crystal; space group; method; remark; net moment per formula unit [μB]
Fe1 La1 O6 Te1; P-31c, no. 163; r2SCAN+U; -; 0.00
Cu1 Ti3; Fm-3m, no. 225; DFT-PBEsol; another spin order may be lower; 0.94